First-principles data

YScPt2Ga4 (Amm2, orthorhombic); DFT-r2SCAN; volume of the conventional unit cell: 281.6 Å³; number of formula units Z: 2; volume per atom: 17.60 Å³